Calculated properties

- Y₃Sc₇ in C2/m, no. 12: DFT-r2SCAN net magnetic moment μ 0.00 Bohr magnetons per atom
- Pt2AlO6 in Pnnm: DFT-r2SCAN net magnetic moment μ 0.11 Bohr magnetons per atom
- Zr₆FeGa₂ in P-62m, no. 189: DFT-PBEsol net magnetic moment μ 0.00 Bohr magnetons per atom
- VPd₆Au₂ in C2/m, no. 12, +3% [001]/[010] shear strain: DFT-r2SCAN net magnetic moment μ 0.21 Bohr magnetons per atom